We ran LAK on InRh2Mn (space group P4/mmm) (+2% biaxial strain in the (001) plane, other dimensions held) and found that its density of states within about 0.2 eV of the Fermi level is 0.258 states/eV per atom, its mean Fermi velocity is 6.821 10⁵ m/s, its spin polarisation near the Fermi level is 3.45 % and its largest spin moment on one atom is 4.041 μB.
We ran HSE06 + spin-orbit coupling on hole carriers in full-Heusler BiPd2Y and found that its Seebeck coefficient at 600 K (doping 1e+18 per cm³) is 10 μV/K, its Seebeck coefficient at 600 K (doping 1e+19 per cm³) is 10 μV/K, its Seebeck coefficient at 600 K (doping 1e+20 per cm³) is 15 μV/K and its Seebeck coefficient at 600 K (doping 1e+21 per cm³) is 39 μV/K.
We ran r²SCAN+SOC on a neutral Hg-on-Se antisite (next to 1 Mg and 3 Zn) in ZnHgMgSe3 (space group P3m1) (24-atom cell, from the pure elements) and found that its formation energy is 3.38 eV.
When Mo2WSe2S4 (space group P3m1) is calculated with HSE06 + spin-orbit coupling, the undoped conductivity over relaxation time (a, 600 K) is 0.00029 ×10¹⁸ per Ω m s and the undoped conductivity over relaxation time (a, 900 K) is 0.015 ×10¹⁸ per Ω m s.
When Co7Fe (space group Cmmm) is calculated with r²SCAN, the wavelength (dip in reflectance) is 420 nm and the reflectance (dip in reflectance) is 54 %.
When UNaSe4 (space group R-3m) is calculated with SevenNet-l3i5 (machine-learned potential) (remark: doubtful: it relaxed to a cell whose proportions differ from the given one's by over 8%), the volume is 26.4 Å³/atom.
When hole self-trapping in GeSb4S7 (space group P21/m) is calculated with r²SCAN+rVV10 (remark: no self-trapped carrier was found), the trapping energy is 0.00 eV.
We ran r²SCAN+D3(BJ) on Sr3Si5 (space group P-62m) and found that its formation energy is -0.46 eV/atom.
When MoLu2O6 (space group I-42m) is calculated with r²SCAN, the bulk modulus is 144 GPa.
When CuAgCsF5 (space group C2/c) is calculated with r²SCAN+U+rVV10, the bulk modulus is 45 GPa.
When SnAl3Y4 (space group Pmm2) is calculated with r²SCAN, the states at the Fermi level is 0.57 per eV per atom.
We ran r²SCAN+rVV10 on bismuth-IV (remark: has imaginary modes) and found that its most imaginary phonon frequency is -28 cm-1 and its highest phonon frequency is 90 cm-1.